Q: What does DFT-r2SCAN give for the potassium yttrium germanide KYGe (Pnma, #62)?
A: The unit cell volume (12 atoms) is 363.4 Å³ and the volume per atom is 30.28 Å³.

Task: estimate the DFT-PBEsol result for the niobium phosphide NbP (P21/m, #11).
Answer: unit cell volume (4 atoms) 59.64 Å³

Q: What does DFT-r2SCAN give for Y4PdSn8 (Pmm2)?
A: The unit cell volume (13 atoms) is 332.8 Å³.

Task: estimate the OFR2 result for the Hf-Mo-Pb compound Hf2MoPb (P4/mmm, #123).
Answer: unit-cell volume 79.76 Å³ and number of formula units Z 1